Simulation summary

Task: estimate the a dielectric-dependent hybrid with spin–orbit coupling result for the BaTiO3/K0.5Ag0.5Ta0.5Nb0.5O3 heterojunction, strained to K0.5Ag0.5Ta0.5Nb0.5O3 (001) (remark: this method failed a lab check: barrier for electrons).
Answer: CBO (second layer − the first layer) -0.088 eV

Task: estimate the PET-MAD-S 1.6 (machine-learned potential) result for monoclinic Sc3CuPt (No. 13) (2/2 SL).
Answer: cell volume per atom 20.1 Å³ per atom

Q: What does PBEsol+D3(BJ) give for monoclinic Mg2Zn4SSe2Te3 (No. 6)?
A: The calculated E_gap is 1.02 eV.

Task: estimate the r²SCAN result for the (10-1) face of monoclinic Cs2RbFe(CN)6 (No. 14) (top layer N, then C, N and N).
Answer: outward displacement of the outermost N atoms relative to the slab centre -0.28 Å